- Y3Rh7Pt2 (R-3m, No. 166): r²SCAN R(450 nm) 59 %, R(550 nm) 63 %, R(633 nm) 66 %, R(650 nm) 66 %
- TiFeIr4Zn2 (P4/mmm, No. 123): r²SCAN R(450 nm) 58 %, R(550 nm) 57 %, R(633 nm) 56 %, R(650 nm) 57 %
- Sc2Zn3In3 (Pmmm, No. 47): r²SCAN R(450 nm) 59 %, R(550 nm) 64 %, R(633 nm) 61 %, R(650 nm) 60 %
- Pd5As (C2/m, No. 12): r²SCAN R(450 nm) 55 %, R(550 nm) 61 %, R(633 nm) 63 %, R(650 nm) 63 %
- ScGaAl (Immm): r²SCAN R(450 nm) 54 %, R(550 nm) 49 %, R(633 nm) 54 %, R(650 nm) 55 %
- Mn3Fe2 (R-3m, No. 166): r²SCAN R(450 nm) 50 %, R(550 nm) 51 %, R(633 nm) 60 %, R(650 nm) 61 %
- Sc4Zn3Al (R-3m, No. 166): r²SCAN R(450 nm) 48 %, R(550 nm) 52 %, R(633 nm) 55 %, R(650 nm) 55 %
- Pt7SnP2 (I4/mmm): r²SCAN R(450 nm) 51 %, R(550 nm) 55 %, R(633 nm) 59 %, R(650 nm) 60 %
- TaPd4Pt4 (I4/mmm, No. 139): r²SCAN R(450 nm) 61 %, R(550 nm) 59 %, R(633 nm) 61 %, R(650 nm) 62 %
- Hf3IrAl3Ge2 (P-62m, No. 189): r²SCAN R(450 nm) 45 %, R(550 nm) 55 %, R(633 nm) 54 %, R(650 nm) 53 %
- V6MoAl (Pm-3, No. 200): r²SCAN R(450 nm) 58 %, R(550 nm) 61 %, R(633 nm) 66 %, R(650 nm) 67 %
- Mo (Im-3m, No. 229): r²SCAN R(450 nm) 60 %, R(550 nm) 59 %, R(633 nm) 60 %, R(650 nm) 59 %
- ScCu5 (P6/mmm, No. 191): r²SCAN R(450 nm) 51 %, R(550 nm) 56 %, R(633 nm) 60 %, R(650 nm) 61 %
- WPt6In (P4/mmm): r²SCAN R(450 nm) 66 %, R(550 nm) 61 %, R(633 nm) 61 %, R(650 nm) 60 %
- La6As3P2S (C2/m, No. 12): r2SCAN+rVV10 R(450 nm) 30 %, R(550 nm) 30 %, R(633 nm) 32 %, R(650 nm) 32 %
- CaNi2RhGa4 (R-3m, No. 166): r²SCAN R(450 nm) 43 %, R(550 nm) 51 %, R(633 nm) 56 %, R(650 nm) 58 %
- Ca3Ni7C2 (R-3m, No. 166): r²SCAN R(450 nm) 43 %, R(550 nm) 49 %, R(633 nm) 52 %, R(650 nm) 53 %
- YAu2ZnAl2 (P-3m1, No. 164): r²SCAN R(450 nm) 50 %, R(550 nm) 53 %, R(633 nm) 62 %, R(650 nm) 63 %
- BaSr2Au6 (P6/mmm, No. 191): r²SCAN R(450 nm) 36 %, R(550 nm) 47 %, R(633 nm) 43 %, R(650 nm) 42 %
- Au4GeP10 (R3m): r²SCAN R(450 nm) 42 %, R(550 nm) 43 %, R(633 nm) 43 %, R(650 nm) 43 %
- Y3Mg3CuAg2 (P-62m, No. 189): r²SCAN R(450 nm) 57 %, R(550 nm) 67 %, R(633 nm) 68 %, R(650 nm) 68 %
- Sr5Al9 (R-3m): r²SCAN R(450 nm) 58 %, R(550 nm) 56 %, R(633 nm) 53 %, R(650 nm) 53 %
- PdPtCuGa (Pmmm, No. 47): r²SCAN R(450 nm) 55 %, R(550 nm) 60 %, R(633 nm) 62 %, R(650 nm) 63 %
- WMo9 (P4/mmm, No. 123): r²SCAN R(450 nm) 60 %, R(550 nm) 59 %, R(633 nm) 59 %, R(650 nm) 59 %